Computed values

crystal	space group	theory	remark	result
tetragonal UPtAs$_{2}$	P4/nmm	r2SCAN	doubtful	unit cell volume (Z = 2) 154.1 Å³; volume per atom 19.26 Å³
tetragonal Ca$_{2}$TiO$_{4}$	I4/mmm	HSE06	-	unit cell volume (Z = 2) 172.6 Å³
hexagonal indium nitride	P6$_{3}$/mmc	PBE	-	cell volume V (4 atoms) 53.78 Å³; volume per atom 13.44 Å³
tetragonal La$_{2}$RhPt$_{3}$Sn$_{4}$	P$\bar{4}$m2	PBEsol	-	volume of the unit cell 220.0 Å³; number of atoms in the cell 10
tetragonal AlInN$_{2}$	P$\bar{4}$m2	PBE	-	unit cell volume 52.44 Å³; number of atoms in the cell 4
trigonal Y$_{2}$AsSb	P3m1	PBEsol	-	unit cell volume (8 atoms) 212.5 Å³
tetragonal RbMg$_{2}$Zn$_{2}$As$_{3}$	P$\bar{4}$m2	PET-OMat-S (machine-learned potential)	-	cell volume 198.3 Å³; number of formula units Z 1
hexagonal AlZr$_{4}$InC$_{2}$	P$\bar{6}$m2	r2SCAN	-	conventional cell volume (8 atoms) 143.2 Å³; volume per atom 17.90 Å³
Hf4NbMoN6	Amm2	PET-MAD-S 1.6 (machine-learned potential)	-	cell volume V 265.0 Å³; number of atoms in the cell 24; volume per atom 11.04 Å³
orthorhombic CuGeSiO$_{5}$	Imm2	r2SCAN+rVV10	-	unit cell volume (32 atoms) 454.1 Å³
rhombohedral Al$_{3}$Pt$_{2}$	R$\bar{3}$m	EAM (force field)	doubtful: it relaxed to a cell whose proportions differ from the given one's by over 8%	volume of the conventional unit cell (hexagonal axes) 234.1 Å³; number of formula units Z 3
orthorhombic Mg$_{3}$CdH$_{6}$F$_{2}$	Amm2	SevenNet-0 (machine-learned potential)	-	volume of the unit cell 273.2 Å³; number of atoms in the cell 24
half-Heusler ScNiSb	-	r2SCAN	-	unit cell volume 224.4 Å³; number of atoms in the cell 12
orthorhombic potassium calcium fluoride	Pnma	PBE	-	volume of the unit cell (20 atoms) 345.8 Å³
Ba2Si3O6(TeO3)2	P213	r2SCAN	-	cell volume V 1072 Å³; number of formula units Z 4; volume per atom 14.11 Å³
Pd8Au	C2/m	PET-MAD-S 1.6 (machine-learned potential)	-	cell volume V (Z = 2) 274.7 Å³; volume per atom 15.26 Å³